Simulation summary

With PBEsol, we obtain for Ti4CaSrO8 (Amm2) a volume of 10.8 Å^3/atom.
Calculations on Pd6FeMg (Fmm2) with r²SCAN yield a volume of 14.8 Å^3/atom.
Calculations on MoWZrS6 (Cm) with rVV10 yield a volume of 19.8 Å^3/atom.
With PBEsol, we obtain for CuYMgAsP (P3m1) (1/1 superlattice) a volume of 19.2 Å^3/atom.